AlBrI2 [No. 8]; rSCAN; theoretical minimum direct energy gap 2.857 eV